{"compound": "TaN", "space_group": "I4_1md, #109", "method": "r2SCAN", "maximum e33 over all directions [C/m2]": 1.46, "largest longitudinal piezoelectric charge coefficient [pC/N]": 2.5, "max. shear d coefficient [pC/N]": 2.7, "magnitude of dh [pC/N]": 0.5, "largest longitudinal open-circuit electric field per unit uniaxial stress [mV m/N]": 14.5, "largest squared thickness coupling factor [%]": 1.8}
{"compound": "MoSr2O5", "space_group": "P1, #1", "method": "r2SCAN", "maximum e33 over all directions [C/m2]": 0.51, "largest longitudinal piezoelectric charge coefficient [pC/N]": 6.1, "max. shear d coefficient [pC/N]": 6.8, "magnitude of dh [pC/N]": 2.3, "largest longitudinal open-circuit electric field per unit uniaxial stress [mV m/N]": 73.8, "largest squared thickness coupling factor [%]": 2.9}
{"compound": "smirnite (Bi2O5Te)", "method": "r²SCAN+rVV10 and r²SCAN", "maximum e33 over all directions [C/m2]": 0.60, "largest longitudinal piezoelectric charge coefficient [pC/N]": 10.7, "max. shear d coefficient [pC/N]": 25.5, "magnitude of dh [pC/N]": 0.7, "largest longitudinal open-circuit electric field per unit uniaxial stress [mV m/N]": 55.4, "largest squared thickness coupling factor [%]": 2.3}
{"compound": "CaCO3", "space_group": "P321, #150", "method": "r2SCAN", "maximum e33 over all directions [C/m2]": 0.10, "largest longitudinal piezoelectric charge coefficient [pC/N]": 4.9, "max. shear d coefficient [pC/N]": 18.7, "magnitude of dh [pC/N]": 0.0, "largest longitudinal open-circuit electric field per unit uniaxial stress [mV m/N]": 58.0, "largest squared thickness coupling factor [%]": 0.1}
{"compound": "Sc3AlO6", "space_group": "Cmc21", "method": "r2SCAN", "maximum e33 over all directions [C/m2]": 0.59, "largest longitudinal piezoelectric charge coefficient [pC/N]": 2.9, "max. shear d coefficient [pC/N]": 7.6, "magnitude of dh [pC/N]": 0.2, "largest longitudinal open-circuit electric field per unit uniaxial stress [mV m/N]": 19.6, "largest squared thickness coupling factor [%]": 0.7}
{"compound": "GeAsP", "space_group": "P2_1, #4", "method": "r²SCAN+rVV10 and r²SCAN", "maximum e33 over all directions [C/m2]": 0.17, "largest longitudinal piezoelectric charge coefficient [pC/N]": 3.2, "max. shear d coefficient [pC/N]": 6.9, "magnitude of dh [pC/N]": 3.0, "largest longitudinal open-circuit electric field per unit uniaxial stress [mV m/N]": 28.6, "largest squared thickness coupling factor [%]": 0.2}
{"compound": "Zn2(SeO4)(TeO3)", "space_group": "P21", "method": "r2SCAN", "maximum e33 over all directions [C/m2]": 0.80, "largest longitudinal piezoelectric charge coefficient [pC/N]": 15.0, "max. shear d coefficient [pC/N]": 18.6, "magnitude of dh [pC/N]": 5.9, "largest longitudinal open-circuit electric field per unit uniaxial stress [mV m/N]": 134, "largest squared thickness coupling factor [%]": 8.7}
{"compound": "ZnSr2SbAs", "space_group": "Cmc2_1, #36", "method": "r²SCAN+rVV10 and r²SCAN", "maximum e33 over all directions [C/m2]": 0.26, "largest longitudinal piezoelectric charge coefficient [pC/N]": 5.2, "max. shear d coefficient [pC/N]": 10.4, "magnitude of dh [pC/N]": 1.0, "largest longitudinal open-circuit electric field per unit uniaxial stress [mV m/N]": 37.1, "largest squared thickness coupling factor [%]": 0.7}